First-principles data

According to r²SCAN+rVV10, monoclinic RuNF2 (Cc) has a magnetic moment of 0.0 μB per atom.

According to r2SCAN, cubic Yb3Al5O12 (ytterbium aluminum garnet) (Ia-3d) has a magnetic moment of 0.0 μB per atom.

At the r²SCAN+rVV10 level, rhombohedral Na3NdCl6 (R3) (remark: 4f moments left out) shows a magnetic moment of 0.0 μB per atom.

According to r2SCAN, cubic V6CoIr (Pm-3) has a magnetic moment of 0.0 μB per atom.

According to r²SCAN+rVV10, trigonal SrEu2I6 (P-31m) has a magnetic moment of 1.6 μB per atom.

At the r²SCAN+U level, monoclinic LaCoInO5 (P2_1/c) shows a magnetic moment of 0.0 μB per atom.

At the r²SCAN+U level, orthorhombic Li2TlCrF8 (Cmmm) shows a magnetic moment of 0.2 μB per atom.

At the r2SCAN level, Ba3Gd2O5Br2 (I4/mmm) shows a magnetic moment of 0.0 μB per atom.

At the r2SCAN level, tetragonal La5Cu3 (P4/mmm) shows a magnetic moment of 0.0 μB per atom.

At the LDA level, monoclinic Y6AlCr2N3 (C2/m) (remark: not the ground state) shows a magnetic moment of 0.7 μB per atom.

At the r2SCAN level, tetragonal ScNbNi14 (P4/mmm) shows a magnetic moment of 0.4 μB per atom.

According to r2SCAN, monoclinic LiLa2OsO6 (P2_1/c) has a magnetic moment of 0.0 μB per atom.

At the PBEsol level, cubic Cr2Ni (Fd-3m) (in the Cr2Ir lattice) shows a magnetic moment of 0.0 μB per atom.

According to HSE06, cubic NbCoPb (F-43m) (in the NbIrPb lattice) has a magnetic moment of 0.0 μB per atom.

According to r2SCAN, tetragonal HgBeSe2 (I-42d) has a magnetic moment of 0.0 μB per atom.

According to r²SCAN+U, monoclinic KCrF3 (potassium chromium trifluoride) (C2/m) has a magnetic moment of 0.0 μB per atom.

According to r2SCAN, monoclinic Rb2CeNpN4 (P2/m) has a magnetic moment of 0.0 μB per atom.

At the HSE06+D3 level, Bi2Sn2Te2Se3 (P-3m1) shows a magnetic moment of 0.0 μB per atom.

At the r²SCAN+U+rVV10 level, trigonal TiCl3 (titanium trichloride) (P3_1) shows a magnetic moment of 0.0 μB per atom.

According to vdW-DF2, hexagonal holmium manganite (P6_3cm) (remark: in its own antiferromagnetic order; 4f moments left out) has a magnetic moment of 0.0 μB per atom.

According to r2SCAN, hexagonal FePt5 (P-62m) has a magnetic moment of 0.9 μB per atom.

According to r²SCAN+rVV10, monoclinic In2Se5 (C2/m) has a magnetic moment of 0.0 μB per atom.

According to r2SCAN, orthorhombic Cr2Rh3Pt3 (Pmmm) has a magnetic moment of 0.0 μB per atom.

According to r²SCAN+U, geigerite Mn5(HAsO4)2(AsO4)2·10H2O has a magnetic moment of 0.1 μB per atom.

According to r²SCAN+U, monoclinic TlFeF4 (C2/c) has a magnetic moment of 0.0 μB per atom.

According to r²SCAN+rVV10, orthorhombic Ni2Cu2Zn3Ge (Pmmn) has a magnetic moment of 0.0 μB per atom.

At the r2SCAN level, tetragonal ZrCo3Rh4 (I4/mmm) shows a magnetic moment of 1.0 μB per atom.

At the r²SCAN+rVV10 level, TlCa2PuBr8 (P2/m) shows a magnetic moment of 0.4 μB per atom.

According to r2SCAN, rhombohedral YRh4In3 (R-3m) has a magnetic moment of 0.0 μB per atom.

According to r²SCAN+rVV10, CaNiGa2 (Cmcm) has a magnetic moment of 0.0 μB per atom.

According to HSE06, rhombohedral LiIrF6 (R-3m) has a magnetic moment of 0.2 μB per atom.

According to r2SCAN, cubic Sc4GaS3 (Pm-3m) has a magnetic moment of 0.0 μB per atom.